{"compound": "zinc-blende cadmium selenide", "space_group": "F-43m, cubic", "method": "DFT-HSE06", "cell volume (8 atoms) [Å³]": 232.4, "volume per atom [Å³]": 29.05}
{"compound": "CuO", "space_group": "P42/mnm", "method": "DFT (LDA)", "unit cell volume [Å³]": 89.93, "number of atoms in the cell": 8}
{"compound": "orthorhombic Lu₂TiO₅", "space_group": "Pnma, orthorhombic", "method": "r2SCAN+U", "unit-cell volume (Z = 4) [Å³]": 393.0}
{"compound": "orthorhombic GeB", "space_group": "Iba2, orthorhombic", "method": "DFT (LDA)", "unit cell volume (Z = 8) [Å³]": 201.9}